We ran MACE-MPA-0 (machine-learned potential) on Au1 Sn1 Sr2 (space group Amm2) (on the lattice of Sr2AuAl) and found that its bulk modulus B_0 is 40 GPa. When Ga1 Ge7 Ti4 (space group I-4m2) is calculated with r2SCAN, the bulk modulus B_0 is 119 GPa. We ran EAM (force field) on Au1 Pd3 Pt8 (space group C2/m) and found that its bulk modulus B_0 is 258 GPa. We ran GFN1-xTB (tight binding) on As2 Ga4 P1 Sb1 (space group Amm2) and found that its bulk modulus B_0 is 59 GPa.